With HSE06, we obtain for a missing Se atom (V_Se) in ZnSe a magnetic moment (q = +2) of 0 Bohr magnetons and a magnetic moment (q = 0) of 0 Bohr magnetons.